Calculated properties

With DFT (r2SCAN), we obtain for La<sub>2</sub>CuAu<sub>4</sub>Al<sub>3</sub> (No. 115) a magnitude of C<sub>Q</sub>(Cu) of 24.6 MHz and a Cu NQR frequency ν<sub>NQR</sub> (highest line) of 12.3 MHz.

Calculations on CuTeSeCl (No. 14) (at 300 K) with r2SCAN+rVV10 yield a median speed of heat-carrying phonons along the lowest-κ direction of 1.0 km/s and a median lifetime of heat-carrying phonons along the direction of lowest thermal conductivity of 28 ps.

With DFT (r2SCAN), we obtain for FePd<sub>3</sub>Pt<sub>2</sub> (No. 65) a modulus of rigidity of 75.6 GPa, a Young's modulus of 203 GPa, a Poisson's ratio of 0.34, a crystal density of 14.5 g/cm^3, a bulk modulus B of 214 GPa and an elastic anisotropy (universal index) of 0.86.

With r2SCAN+U and HSE06, we obtain for MnPO4·H2O (C2/c) a static k value of 7.3.

Calculations on a film of rhombohedral RbDyO<sub>2</sub>(10-14) on hexagonal MoSe<sub>2</sub>(0001), fit 2 with r2SCAN+rVV10 yield an ideal work of separation (W<sub>sep</sub>) of 0.366 J/m2, a shortest film–substrate distance of 3.34 angstrom and a potential step due to the interface dipole of -0.765 eV.

With DFT (r2SCAN), we obtain for AgAu3In (P21/m) a plasma frequency of 7.06 eV, a Fermi-surface rms average of v<sub>F</sub> of 11.2 ×10⁵ m/s, a product of resistivity and mean free path of 11.5 ×10⁻¹⁶ Ω m², a lowest Drude plasma frequency of 5.97 eV, a maximum plasma frequency of 8.17 eV and a resistivity scaling figure of merit ρλ for the best axis of 8.81 ×10⁻¹⁶ Ω m².

Calculations on NbHSeS (No. 160) with r2SCAN+rVV10 yield an electric field gradient V<sub>zz</sub> at Nb of -2.85 ×10²¹ V/m², an asymmetry parameter η of the Nb EFG tensor of 0.00, a magnitude of C<sub>Q</sub>(Nb) of 22.0 MHz, a Nb NQR frequency ν<sub>NQR</sub> (highest line) of 3.67 MHz, an electric field gradient V<sub>zz</sub> at H of -0.81 ×10²¹ V/m² and an asymmetry parameter η of the H EFG tensor of 0.00.

With DFT (PBEsol), we obtain for Pb<sub>2</sub>Cd<sub>6</sub>Se<sub>7</sub>S (No. 8) (on the lattice of Pb2Sn6Se7S) (remark: doubtful) a harmonic mean of the directional hole effective masses of 0.353 m_e.

Calculations on C10H10F2S2 (P-1) with r2SCAN+rVV10 yield a heat of formation of -0.21 eV per atom.

With DFT (r2SCAN), we obtain for RuO2 (P42/mnm) (at 300 K) a frequency at which the normalised accumulated lattice thermal conductivity reaches 50% of 102 cm^-1 and a frequency at which the normalised accumulated lattice thermal conductivity reaches 90% of 244 cm^-1.

Calculations on NaCo2As3O10 (P-1) with r2SCAN+U yield a number of 3d electrons per cobalt atom in filled states of 7.2, an occupied Co 3d band center relative to the valence band maximum of -2.32 eV, a number of 4s electrons per arsenic atom in filled states of 0.5, an occupied As 4s band center relative to the valence band maximum of -9.64 eV, a number of 4p electrons per arsenic atom in filled states of 1.2 and an occupied As 4p band center relative to the valence band maximum of -5.80 eV.

With r2SCAN+rVV10, we obtain for Cu3WTe4 (P-43m) a modulus of the W atomic spin moment with SO coupling of 0.43 Bohr magnetons and a net spin moment with SOC of 0.74 μB per formula unit.

Calculations on non-crystalline gallium-sulfur (26 at.% Ga and 74 at.% S) with r2SCAN+rVV10 (remark: a learned potential made the glass; its conductivities tend to be high) yield a Cahill-Pohl minimum thermal conductivity at 300 K of 0.42 W m⁻¹ K⁻¹, a Cahill minimum lattice thermal conductivity κ<sub>min</sub> at high temperature of 0.43 W m⁻¹ K⁻¹, a longitudinal sound speed c<sub>L</sub> of 3.06 km/s and a transverse acoustic velocity of 1.74 km/s.

With DFT (r2SCAN), we obtain for a (111) slab of Ti<sub>4</sub>O (No. 47) a surface energy γ of 2.26 J/m2.

Calculations on Cr<sub>2</sub>GaC (No. 166) with DFT (r2SCAN) yield a partial DOS of Cr 3d states at E<sub>F</sub> per eV and Cr atom of 0.68, a partial DOS of Ga 4s states at E<sub>F</sub> per eV and Ga atom of 0.010, a partial DOS of Ga 4p states at E<sub>F</sub> per eV and Ga atom of 0.17 and a partial DOS of C 2p states at E<sub>F</sub> per eV and C atom of 0.092.

With r2SCAN with spin–orbit coupling, we obtain for RbNaAsS<sub>3</sub> (No. 12) a valence-band spin splitting of 0.00 meV, a coefficient α of the SOC-induced valence-band spin splitting of 0.00 eV Å, a conduction band spin-splitting energy of 0.00 meV and a conduction-band spin-splitting coefficient α of 0.00 eV Å.

With DFT (r2SCAN), we obtain for Na<sub>5</sub>Co<sub>2</sub>S<sub>4</sub>Br (No. 107) a one-dimensional r.m.s. amplitude of vibration of sodium atoms at 298 K of 0.150 angstrom, a one-dimensional r.m.s. amplitude of vibration of cobalt atoms at 298 K of 0.107 angstrom, a one-dimensional r.m.s. amplitude of vibration of sulfur atoms at 298 K of 0.110 angstrom and a one-dimensional r.m.s. amplitude of vibration of bromine atoms at 298 K of 0.159 angstrom.

With DFT (r2SCAN), we obtain for Hf<sub>3</sub>CuBi (No. 12) a nearest-neighbour Cu–Cu distance of 2.44 angstrom, a NN Hf–Cu separation of 2.61 angstrom and a NN Hf–Bi separation of 2.92 angstrom.

Calculations on Te replacing Al in non-crystalline Al<sub>2</sub>MgO<sub>4</sub> with hybrid DFT (HSE06) (remark: this method missed its lab check; a learned potential made the glass) yield a standard deviation over sites of the vertical charge transition level above the VBM, charge +3 to +2 of 0.46 eV, a standard deviation over sites of the vertical charge transition level above the VBM, charge +2 to +1 of 0.53 eV and a standard deviation over sites of the vertical charge transition level above the VBM, charge 0 to +1 of 0.38 eV.

With ensemble Monte Carlo (on r2SCAN's valleys corrected by HSE06), we obtain for GeS<sub>2</sub> (No. 26) (bands: hse06, direction: fastest, kelvin: 300, field: 100, length: 50) (remark: with the atoms held under strain) a field E at which electron v<sub>d</sub> reaches 90% of v<sub>max</sub> of 120 kV/cm and a drop in electron drift velocity from its peak to its value at twice the peak field of 2 %.

With r2SCAN+rVV10, we obtain for K2PbThTe4 (P2/m) a hole effective mass m<sub>h</sub>* at 7° from the (100) normal of 0.65 m_e, a b-axis hole effective mass of 1.5 m_e and a hole mass 7° off the c-axis of 2.7 m_e.

With PET-OMat-S (machine-learned potential), we obtain for Ag3VTe4 (P-43m) an atomic volume of 34.5 Å³/atom.

With HISS, we obtain for α-YC<sub>2</sub> a calculated E<sub>gap</sub> of 0.00 eV. In the lab, it shows a band gap of 0 eV (CaC2 type (C11a), body-centred tetragonal, a metal, no gap).

Calculations on SrBeF4 (P21/c) with DFT (r2SCAN) yield a CBM effective mass of 0.55 m_e.

Calculations on C<sub>9</sub>H<sub>6</sub>Br<sub>2</sub>Cl<sub>2</sub>N<sub>4</sub>O<sub>2</sub> (No. 2) with r2SCAN+rVV10 yield a mean Bader charge on carbon atoms of 0.61 e, a mean Bader charge on hydrogen atoms of 0.43 e, a mean Bader charge on oxygen atoms of -1.20 e, a mean Bader charge on nitrogen atoms of -1.32 e, a mean Bader charge on bromine atoms of 0.05 e and a mean Bader charge on chlorine atoms of -0.26 e.

With DFT (r2SCAN), we obtain for a dilute Cu solute in BaNi9As5 (P63/mmc) (remark: it replaces Ni; with a chemical potential of -0.41 eV for the replaced atom) a solution energy E<sub>sol</sub> (elemental solute reference) of -0.03 eV.

With r2SCAN+rVV10, we obtain for a film of tetragonal MoSi<sub>2</sub>(001) on rhombohedral HgIn(11-20) an ideal work of separation (W<sub>sep</sub>) of 1.56 J/m2, a shortest film–substrate distance of 2.58 angstrom and a contact potential difference of 0.596 eV.

Calculations on CsTl<sub>2</sub>SbO<sub>4</sub> (No. 31) with r2SCAN+rVV10 yield an electric field gradient V<sub>zz</sub> at Sb of -7.99 ×10²¹ V/m², an asymmetry parameter η of the Sb EFG tensor of 0.67, a magnitude of C<sub>Q</sub>(Sb) of 105 MHz and a Sb NQR frequency ν<sub>NQR</sub> (highest line) of 29.3 MHz.

Calculations on SnS<sub>2</sub> (No. 166) (+1.6% biaxial strain in the (0001) plane, other dimensions held) with rVV10 yield a lowest zone-center optical phonon frequency (negative if imaginary) of 23.36 cm^-1.

With DFT (r2SCAN), we obtain for the (001) surface of titanium gold nitride (Ti2AuN) (P4/nmm) an E<sub>vac</sub> − E<sub>F</sub> of 4.37 eV.

With DFT (r2SCAN), we obtain for YPd<sub>3</sub>Ge<sub>2</sub> (No. 194) a calculated E<sub>gap</sub> of 0.00 eV.

Calculations on a complex of C replacing O and Ca replacing Zr in monoclinic ZrO<sub>2</sub> (No. 14) with hybrid DFT (HSE06) (remark: the host may rearrange around Ca_Zr(0)) yield a binding energy E<sub>b</sub> (positive if bound) for neutral defects of 4.78 eV.